Computed values

| crystal | symmetry | system | functional | remark | result |
|---|---|---|---|---|---|
| Pt3Rb2S4 | Fmmm | electrons | HSE06+SOC | - | maximum PF/τ at 300 K 18 ×10¹⁰ W/(m K² s); maximum PF/τ at 600 K 36 ×10¹⁰ W/(m K² s); maximum PF/τ at 900 K 41 ×10¹⁰ W/(m K² s) |
| β-BeO | - | holes | r2SCAN+SOC | - | maximum PF/τ at 300 K 17 ×10¹⁰ W/(m K² s); maximum PF/τ at 600 K 45 ×10¹⁰ W/(m K² s); maximum PF/τ at 900 K 72 ×10¹⁰ W/(m K² s) |
| ZnTa2N4 | Fd-3m | electrons | r2SCAN+SOC | The undoped crystal's own electrons and holes change the coefficient by 10 μV/K or more up to 10¹⁸ per cm³ at 600 K and up to 10¹⁹ at 900 K, and the second set's often at heavier doping and lower temperature too. Those values hang on the gap, and on giving electrons and holes the same relaxation time. r2SCAN usually makes a gap too narrow. HSE06 gives these bands a gap of 1.10 eV | maximum PF/τ at 300 K 3.7 ×10¹⁰ W/(m K² s); maximum PF/τ at 600 K 10 ×10¹⁰ W/(m K² s); maximum PF/τ at 900 K 19 ×10¹⁰ W/(m K² s) |
| Na2Mg2FeH8 | Pbam | electrons | r2SCAN+SOC | - | maximum PF/τ at 300 K 12 ×10¹⁰ W/(m K² s); maximum PF/τ at 600 K 29 ×10¹⁰ W/(m K² s); maximum PF/τ at 900 K 50 ×10¹⁰ W/(m K² s) |
| 2H-MoS2 | P63/mmc | electrons | r2SCAN+SOC | The undoped crystal's own electrons and holes change the coefficient by 10 μV/K or more up to 10¹⁸ per cm³ at 900 K, and the second set's often at heavier doping and lower temperature too. Those values hang on the gap, and on giving electrons and holes the same relaxation time. r2SCAN usually makes a gap too narrow. HSE06 gives these bands a gap of 1.42 eV | maximum PF/τ at 300 K 29 ×10¹⁰ W/(m K² s); maximum PF/τ at 600 K 67 ×10¹⁰ W/(m K² s); maximum PF/τ at 900 K 90 ×10¹⁰ W/(m K² s) |
| Mg2C3 | C2/m | holes | r2SCAN+SOC | - | maximum PF/τ at 300 K 17 ×10¹⁰ W/(m K² s); maximum PF/τ at 600 K 51 ×10¹⁰ W/(m K² s); maximum PF/τ at 900 K 84 ×10¹⁰ W/(m K² s) |
| Ge2O3 | R-3 | holes | HSE06+SOC | - | peak relaxation-time-normalized power factor at 600 K with S at least 100 μV K⁻¹ in absolute value 9.4 ×10¹⁰ W/(m K² s) |
| Bi2O2S | P-3m1 | electrons | r2SCAN+SOC | - | peak relaxation-time-normalized power factor at 300 K with S at least 100 μV K⁻¹ in absolute value 27 ×10¹⁰ W/(m K² s) |